DFT results

In the lab, TlSbS2 (P-1) shows a density of 5.79 g/cm³ (weissbergite). At the r2SCAN+rVV10 level, weissbergite (TlSbS2) (P-1) shows an energy above hull (E_hull) of 0.0 meV/atom, an atomisation energy per atom of 3.24 eV/atom, a calculated density of 6.06 g cm⁻³ and an energy of formation including the spin-orbit interaction of -0.377 eV/atom.
Experimentally, BaSnF4 (tetragonal, P4/nmm) has a density of 5.15 g/cm³ (X-ray density). At the r2SCAN level, barium tin tetrafluoride (R-3m, rhombohedral) shows an energy above hull (E_hull) of 128 meV/atom, an atomisation energy per atom of 4.68 eV/atom, a calculated density of 5.08 g cm⁻³ and an energy of formation including the spin-orbit interaction of -3.204 eV/atom.
At the r2SCAN+rVV10 level, ScPbCsI6 (P312, trigonal) shows an energy above hull (E_hull) of 62 meV/atom, an atomisation energy per atom of 3.11 eV/atom, a calculated density of 4.32 g cm⁻³ and an energy of formation including the spin-orbit interaction of -1.203 eV/atom.
According to r2SCAN+rVV10, C32H30Cu2N6O6 (P-1) has an energy above hull (E_hull) of 196 meV/atom, an atomisation energy per atom of 5.06 eV/atom and a calculated density of 1.66 g cm⁻³.
At the r2SCAN+rVV10 level, C3H5N5 (P21/c) shows an energy above hull (E_hull) of 47 meV/atom, an atomisation energy per atom of 4.70 eV/atom and a calculated density of 1.68 g cm⁻³.
At the r2SCAN+rVV10 level, CsRbCl6 (P2/m) shows an energy above hull (E_hull) of 10 meV/atom, an atomisation energy per atom of 2.49 eV/atom and a calculated density of 3.06 g cm⁻³.
At the r2SCAN+rVV10 level, Cs2Y6N2Te7 (C2/m) shows an energy above hull (E_hull) of 0.0 meV/atom, an atomisation energy per atom of 4.99 eV/atom, a calculated density of 5.18 g cm⁻³ and an energy of formation including the spin-orbit interaction of -1.766 eV/atom.
At the r2SCAN level, UCe3Li3S8 (R-3m, rhombohedral) shows an energy above hull (E_hull) of 58 meV/atom, an atomisation energy per atom of 5.04 eV/atom and a calculated density of 4.31 g cm⁻³.
At the r2SCAN+rVV10 level, YSbS3 (P21/m, monoclinic) shows an energy above hull (E_hull) of 32 meV/atom, an atomisation energy per atom of 4.61 eV/atom, a calculated density of 4.44 g cm⁻³ and an energy of formation including the spin-orbit interaction of -1.336 eV/atom.
According to r2SCAN, K3Y2BiO6 (C2/m) has an energy above hull (E_hull) of 25 meV/atom, an atomisation energy per atom of 4.99 eV/atom, a calculated density of 5.05 g cm⁻³ and an energy of formation including the spin-orbit interaction of -2.445 eV/atom.
According to r2SCAN+rVV10, C8H14Cl4CuN4S2 (P-1, triclinic) has an energy above hull (E_hull) of 198 meV/atom, an atomisation energy per atom of 4.20 eV/atom and a calculated density of 1.83 g cm⁻³.
According to r2SCAN+rVV10, SmNd2Rb3Te6 (C2/m, monoclinic) (remark: 4f levels left out) has an energy above hull (E_hull) of 0.0 meV/atom, a calculated density of 5.24 g cm⁻³ and an energy of formation including the spin-orbit interaction of -1.657 eV/atom.
According to r2SCAN+rVV10, Ba2ScTaSe6 (Fm-3m) has an energy above hull (E_hull) of 86 meV/atom, an atomisation energy per atom of 5.03 eV/atom, a calculated density of 5.93 g cm⁻³ and an energy of formation including the spin-orbit interaction of -1.709 eV/atom.
At the r2SCAN+rVV10 level, Rb2CrVS4 (C2/c) shows an energy above hull (E_hull) of 104 meV/atom, an atomisation energy per atom of 4.04 eV/atom and a calculated density of 3.10 g cm⁻³.
According to r2SCAN+rVV10, HfY3Cs3S8 (R-3m, rhombohedral) has an energy above hull (E_hull) of 5 meV/atom, an atomisation energy per atom of 5.23 eV/atom, a calculated density of 4.14 g cm⁻³ and an energy of formation including the spin-orbit interaction of -2.116 eV/atom.
At the r2SCAN+rVV10 level, Ca7PoBr12 (R-3, rhombohedral) shows an energy above hull (E_hull) of 34 meV/atom, an atomisation energy per atom of 3.98 eV/atom, a calculated density of 3.51 g cm⁻³ and an energy of formation including the spin-orbit interaction of -2.182 eV/atom.